crystal	symmetry	functional	result
Mg3CdZn4Si6As12S2	P1	r²SCANh	magnetic moment per formula unit 0.00 μB
tetragonal NaLi4	I4/m, No. 87	r2SCAN	net magnetic moment 0.00 μB/formula unit
hexagonal NaZnP	P63/mmc, No. 194	r2SCAN	total magnetic moment 0.00 μB per formula unit
monoclinic NiFeSe4	P21/c, No. 14	r2SCAN	total magnetic moment per formula unit 0.00 μB